Computed values

compound; functional; unit-cell volume [Å³]; number of atoms in the cell; volume per atom [Å³]
antiperovskite Ca3PbN; r2SCAN meta-GGA; 118.0; 5; 23.59